Compound, Symmetry, Functional, Remark, Result
B20 MnSi, P213, GGA-PBEsol, -, unit cell volume 90.13 Å³; number of formula units Z 4
CaHf2Ir2, I4/mmm, rSCAN, -, unit cell volume 218.8 Å³; number of atoms in the cell 10
Sb5As3Se12, Pm, HSE06+D3, -, volume of the unit cell (20 atoms) 534.6 Å³; volume per atom 26.73 Å³
Ti3O5(OH)2 (hydrogen trititanate), C2/m, r²SCAN, -, unit cell volume (48 atoms) 556.8 Å³
CsBrI6, C2/m, GGA-PBEsol, -, unit cell volume (Z = 2) 735.4 Å³
CsCrBr3 (cesium chromium tribromide), C2/c, r2SCAN+U+rVV10, -, unit cell volume (20 atoms) 630.8 Å³; volume per atom 31.54 Å³
PbZn3S2Se2, Cmm2, HSE, -, cell volume V 387.9 Å³; number of formula units Z 2
Ni3Rh2Pt6, P-1, r²SCAN, -, conventional cell volume (11 atoms) 154.0 Å³
Ag5Cu3, I4mm, PET-OMAD-S (machine-learned potential), -, unit-cell volume 235.0 Å³; number of atoms in the cell 16
trigonal cesium antimony chloride, P321, GGA-PBEsol, -, unit cell volume (14 atoms) 457.0 Å³
YMn3O5, P3m1, r²SCAN, -, unit cell volume (Z = 2) 230.2 Å³
Mg2Zn2SnSiO8, Imm2, GGA-PBEsol, -, unit-cell volume 295.5 Å³; number of formula units Z 2
Ga4Al2As3Sb3, P3m1, SG4, -, conventional cell volume 307.4 Å³; number of formula units Z 1; volume per atom 25.62 Å³
CaCd2Sb2, P-3m1, r2SCAN+rVV10, -, unit cell volume 142.1 Å³; number of atoms in the cell 5; volume per atom 28.41 Å³
LaIrSiP, P4/nmm, r²SCAN, -, unit cell volume (Z = 2) 163.0 Å³
TaNb3P8, P1, MACE-MPA-0 (machine-learned potential), -, volume of the conventional unit cell 190.8 Å³; number of formula units Z 1; volume per atom 15.90 Å³
Tl2MnHf2Se6, C2/m, r2SCAN+rVV10, -, volume of the conventional unit cell (Z = 2) 593.6 Å³
Zr3In, P63/mmc, MS1, -, volume of the unit cell (Z = 2) 178.5 Å³; volume per atom 22.32 Å³
Sc2GaN3, P-3m1, GGA-PBEsol, -, cell volume 63.31 Å³; number of atoms in the cell 6
Fe4Ni, R-3m, EAM (force field), -, conventional cell volume (hexagonal axes) 174.3 Å³; number of atoms in the cell 15; volume per atom 11.62 Å³
CsCaCO3F, P-6m2, SevenNet-0 (machine-learned potential), -, volume of the conventional unit cell (Z = 1) 117.7 Å³
Mg3Au4Sn, Im-3m, PET-OMat-S (machine-learned potential), -, volume of the unit cell 304.1 Å³; number of formula units Z 2
PbTa2S4, R32, r2SCAN+rVV10, -, "conventional cell volume (hexagonal axes, Z = 21) 3066 Å³"
IrAgCu2, P2/m, MACE-MPA-0 (machine-learned potential), -, cell volume (4 atoms) 56.75 Å³
ScAl20N19, P3m1, r²SCAN, -, cell volume (40 atoms) 438.8 Å³
Mg6Ir2Au, P-3m1, GGA-PBEsol, -, unit cell volume 151.2 Å³; number of atoms in the cell 9
Ga5P2As3, R3m, SevenNet-l3i5 (machine-learned potential), -, conventional cell volume (hexagonal axes) 673.5 Å³; number of formula units Z 3
BeCdSi2Bi4, I-4, GGA-PBEsol, -, volume of the unit cell 477.0 Å³; number of formula units Z 2
ScBiO4, Cmmm, LDA, -, unit-cell volume (Z = 2) 150.3 Å³
CdGa2SiO6, P-3m1, r2SCAN+D3(BJ), -, volume of the conventional unit cell (10 atoms) 111.5 Å³
Ga4Al3NAs6, R3m, HSE, -, "unit cell volume (hexagonal axes, Z = 3) 882.1 Å³"
ZnAs4, P21/c, BEEF-vdW, doubtful: this method may have relaxed the cell to another structure than the given one, unit cell volume 237.9 Å³; number of atoms in the cell 10; volume per atom 23.79 Å³